Task: estimate the r²SCAN+U and HSE06 result for Bi2MnInO6 [P1, No. 1].
Answer: maximum thickness-shear electromechanical coupling coefficient k² 26.5 %, maximum e31,f of a clamped film 3.22 C m⁻² and maximum energy harvesting figure of merit 18.1 GPa

Task: estimate the HSE06 hybrid DFT result for the (110) surface of In5S7 [C2/m] (3.6 Å film).
Answer: density of states N(E) averaged over approximately EF ± 0.2 eV 0.387 states/eV per atom